Calculated properties

According to r²SCAN, Sr2Pd4InSi3 (P-4m2) has a width of the photon-energy range with hyperbolic dispersion of 0.00 eV and an average imaginary part of the interband relative permittivity (800–2500 nm) of 38. At the r²SCAN level, AuBaY (P4/nmm) shows a width of the photon-energy range with hyperbolic dispersion of 0.00 eV and an average imaginary part of the interband relative permittivity (800–2500 nm) of 19. At the r²SCAN level, Ca3Ir4In7 (C2/m) shows a width of the photon-energy range with hyperbolic dispersion of 0.00 eV and an average imaginary part of the interband relative permittivity (800–2500 nm) of 42. At the r²SCAN level, In2NiPt3Y2 (P3m1) shows a width of the photon-energy range with hyperbolic dispersion of 0.00 eV and an average imaginary part of the interband relative permittivity (800–2500 nm) of 36. According to r²SCAN, Ba2CuGe4Pd3 (P-4m2) has a width of the photon-energy range with hyperbolic dispersion of 0.00 eV and an average imaginary part of the interband relative permittivity (800–2500 nm) of 34. At the r²SCAN level, AlLaSi (P-6m2) shows a width of the photon-energy range with hyperbolic dispersion of 0.00 eV and an average imaginary part of the interband relative permittivity (800–2500 nm) of 42. At the r²SCAN level, Zr8In (I4/mmm) shows a width of the photon-energy range with hyperbolic dispersion of 0.00 eV and an average imaginary part of the interband relative permittivity (800–2500 nm) of 58. According to r²SCAN, Au6Bi2Sr (Immm) has a width of the photon-energy range with hyperbolic dispersion of 0.00 eV and an average imaginary part of the interband relative permittivity (800–2500 nm) of 35.